We ran r2SCAN+rVV10 on Ti(SO₄)(OH)₂ (P-1) and found that its energy gain on self-trapping of an excess electron is 1.29 eV, its separation between the self-trapped electron level and the bottom of the conduction band is 2.32 eV and its Ti-site electron polaron level below the conduction band edge is 2.32 eV.